Simulation summary

formula  space group  case  functional  remark  result
AgHfF$_{6}$  I4/mmm  -  r2SCAN-L  -  calculated band gap E$_{g}$ 0.00 eV
(010)-oriented dipotassium tetrafluoroberyllate surface  Pnma  terminated by F over K$_{2}$BeF$_{2}$  DFT-r2SCAN  -  filled surface-state level above E$_{v}$ 0.47 eV; lowest empty surface level below the bottom of the conduction band 0.61 eV; half the trace of the surface stress tensor (tensile positive) -0.1 N/m
RuFe$_{2}$Ta  P4mm  -  DFT-r2SCAN  -  E$_{f}$ -0.16 eV atom⁻¹
SnBa$_{2}$SbS$_{5}$  Cmc2$_{1}$  -  r2SCAN+rVV10  -  centroid of the occupied Sb 5s PDOS (E$_{F}$ = 0) -9.14 eV; electron occupation of the 5p subshell per antimony atom 2.4; electron occupation of the 3p subshell per sulfur atom 4.9; centroid of the occupied S 3p PDOS (E$_{F}$ = 0) -3.52 eV
C$_{6}$H$_{16}$MgO$_{8}$  P2$_{1}$/c  -  r2SCAN+rVV10  -  calculated band gap E$_{g}$ 5.97 eV
LiPtCd2  Fm-3m  -  DFT-r2SCAN  -  Fermi-level DOS projected onto Pt 5d orbitals (per eV per Pt atom) 0.21; Fermi-level DOS projected onto Cd 4d orbitals (per eV per Cd atom) 0.007
PtNb$_{2}$Se$_{2}$S$_{4}$  C2/m  -  r2SCAN+rVV10  -  calculated band gap of the monolayer 0.00 eV
BaAu2Ge  I-4m2  -  DFT-r2SCAN  -  average Bader charge of Ba 1.38 e; average Bader charge of Au -0.67 e; average Bader charge of Ge -0.03 e
C$_{22}$H$_{20}$Br$_{2}$N$_{4}$O$_{6}$S$_{2}$  P$\bar{1}$  -  r2SCAN+rVV10 shifted to the HSE06 gap  -  calculated onset energy in excess of the band gap E$_{g}$ 0.03 eV; direct optical absorption onset E$_{onset}$ at 10 μm⁻¹ 3.30 eV; direct absorption coefficient at 589 nm 0.00 per μm
CrTiF8  Cmm2  -  r2SCAN+U+rVV10  the magnetic order is undecided  magnetic moment per atom 0.20 μB per atom
PtCeSi  I4$_{1}$md  pressurized to 3 GPa  DFT-r2SCAN  -  reflectance (589 nm) 55.53 %; optical constant n at 589 nm 2.481; optical extinction coefficient at a wavelength of 589 nm 3.194; optical constant n at 193 nm 1.583; optical extinction coefficient at a wavelength of 193 nm 2.037
RhCaTeO$_{6}$  P$\bar{3}$1c  -  DFT-r2SCAN  -  Pugh's ratio B/G 2.03; longitudinal elastic wave velocity (v$_{l}$) 5.97 km/s; transverse elastic wave velocity v$_{t}$ 3.25 km/s; Debye sound velocity v$_{D}$ 3.63 km/s; θ$_{D}$ 460 K; minimum phonon thermal conductivity 1.3 W/(m·K)